Q: What does r2SCAN meta-GGA give for TeO3 (R-3c)?
A: The strongest Raman line is 334 cm-1, the strongest Raman line percent of area is 96, the strongest Raman line efficiency is 1200 ×10⁻⁹ per cm per sr, the total Raman efficiency is 1300 ×10⁻⁹ per cm per sr and the mean electronic permittivity is 4.54.

Q: What does r2SCAN+rVV10 and r2SCAN give for BaZnOTe (P63mc)?
A: The strongest Raman line is 284 cm-1, the strongest Raman line percent of area is 45, the strongest Raman line efficiency is 360 ×10⁻⁹ per cm per sr, the total Raman efficiency is 800 ×10⁻⁹ per cm per sr and the mean electronic permittivity is 5.72.

Q: What does r2SCAN+rVV10 and r2SCAN give for BaSr5Te6 (C2/m)?
A: The strongest Raman line is 71 cm-1, the strongest Raman line percent of area is 21, the strongest Raman line efficiency is 5.0 ×10⁻⁹ per cm per sr, the total Raman efficiency is 24 ×10⁻⁹ per cm per sr and the mean electronic permittivity is 5.38.

Task: estimate the r2SCAN+rVV10 and r2SCAN result for ZnInGaTeSe3 (P1).
Answer: strongest Raman line 130 cm-1, strongest Raman line percent of area 35, strongest Raman line efficiency 3300 ×10⁻⁹ per cm per sr, total Raman efficiency 9500 ×10⁻⁹ per cm per sr and mean electronic permittivity 7.26

Task: estimate the r2SCAN meta-GGA result for GaHfSbO6 (P42nm).
Answer: strongest Raman line 790 cm-1, strongest Raman line percent of area 19, strongest Raman line efficiency 62 ×10⁻⁹ per cm per sr, total Raman efficiency 330 ×10⁻⁹ per cm per sr and mean electronic permittivity 4.16

Task: estimate the r2SCAN meta-GGA result for TaRuAs (F-43m).
Answer: strongest Raman line 179 cm-1, strongest Raman line percent of area 59, strongest Raman line efficiency 4700 ×10⁻⁹ per cm per sr, total Raman efficiency 8000 ×10⁻⁹ per cm per sr and mean electronic permittivity 17.97